{"compound": "In2Pd5Ge", "space_group": "#55", "method": "r²SCAN", "4s-projected electron count per Ge site in the occupied bands": 1.4, "normalized first moment of the occupied Ge 4s projected density of states about EF [eV]": -9.51, "4p-projected electron count per Ge site in the occupied bands": 2.7, "normalized first moment of the occupied Ge 4p projected density of states about EF [eV]": -4.28}